hexagonal sodium antimonide / r2SCAN / cell volume V (Z = 2): 233.2 Å³
Rb2TeSe2 in Cmc21 / r²SCAN+rVV10 / cell volume (Z = 4): 691.2 Å³
monoclinic Ta4AsP3 in Cm / HSE06 / volume of the unit cell: 255.6 Å³ / number of atoms in the cell: 16 / volume per atom: 15.98 Å³
monoclinic Cd2TeO5 in C2/c / r2SCAN / unit-cell volume (Z = 4): 411.8 Å³
hexagonal Hf6CrSn2 in P-62m / r2SCAN / unit cell volume (9 atoms): 187.5 Å³
cubic SrTiO3 in Pm-3m / r2SCAN / volume of the conventional unit cell (5 atoms): 59.65 Å³ / volume per atom: 11.93 Å³
tetragonal SrPd4Bi2 in P42/mnm / PBEsol / volume of the unit cell (14 atoms): 290.6 Å³
monoclinic PtSSe in P21/m / LDA / unit cell volume (Z = 2): 109.8 Å³
tetragonal Mg2Pd in I4/mmm / PBEsol / unit-cell volume (6 atoms): 105.3 Å³
Na2SnCSbO7 in P21/m / PBEsol / conventional cell volume: 365.7 Å³ / number of atoms in the cell: 24
monoclinic Ga2GeS5 in C2 / r2SCAN / cell volume (Z = 2): 361.4 Å³
tetragonal Ti2Nb2CN3 in P4/mmm / r2SCAN / volume of the conventional unit cell: 82.43 Å³ / number of formula units Z: 1
Sn3CdS4 in P-43m / PBEsol / unit cell volume (8 atoms): 247.9 Å³ / volume per atom: 30.98 Å³
tetragonal K2HgSiSe4 in I-42m / PBEsol+D3 / conventional cell volume: 409.7 Å³ / number of atoms in the cell: 16
BaPbRu2O6 in Imm2 / AM05 / volume of the conventional unit cell: 250.7 Å³ / number of formula units Z: 2
rhombohedral Pb4Hg3S6Se in R3m / PET-OMat-S (machine-learned potential) / unit cell volume (hexagonal axes, Z = 3): 1358 Å³
trigonal MgRu2O6 in P312 / r2SCAN / unit-cell volume: 90.99 Å³ / number of formula units Z: 1
monoclinic Ca3ZnO4 in Pm / PBEsol / cell volume V (Z = 1): 119.6 Å³
cubic HfPtCo4 in F-43m / PBEsol / unit cell volume: 299.0 Å³ / number of formula units Z: 4
tetragonal BaWS4 in I41/a / PET-MAD-S 1.6 (machine-learned potential) / volume of the unit cell (24 atoms): 687.2 Å³
orthorhombic Cr2N (dichromium nitride) in Pnnm / r2SCAN / unit cell volume: 62.94 Å³ / number of atoms in the cell: 6
tetragonal Ca2RuPt3Ge4 in P-4m2 / r2SCAN / unit cell volume (10 atoms): 184.1 Å³
Fe6GaGe in P-6m2 / N12 / unit cell volume: 91.94 Å³ / number of atoms in the cell: 8 / volume per atom: 11.49 Å³
tetragonal Sc2V2PdCu in P4/mmm / PBEsol / volume of the unit cell: 95.29 Å³ / number of formula units Z: 1
trigonal BaTaBiO6 in P312 / r²SCAN+D3(BJ)-ATM / unit cell volume (9 atoms): 148.2 Å³
rhombohedral LaCu3O2(CO3) in R3m / r²SCAN+rVV10 / unit cell volume (hexagonal axes): 477.3 Å³ / number of atoms in the cell: 30
monoclinic Sb2Se2ICl in C2/m / LDA / unit-cell volume: 691.3 Å³ / number of atoms in the cell: 24
Sc4IrPt2Zn in R-3m / r2SCAN / volume of the unit cell (hexagonal axes): 421.3 Å³ / number of atoms in the cell: 24
orthorhombic Si3GeO8 in Pmmm / r2SCAN / unit cell volume: 98.17 Å³ / number of formula units Z: 1
hexagonal LiI (lithium iodide) in P63mc / r²SCAN+rVV10 / volume of the unit cell (4 atoms): 128.3 Å³
InN in F-43m / r²SCAN+D4 / unit cell volume: 124.3 Å³ / number of formula units Z: 4
monoclinic BaCaAu2Sb2 in C2/m / r2SCAN / volume of the unit cell: 338.3 Å³ / number of formula units Z: 2 / volume per atom: 28.19 Å³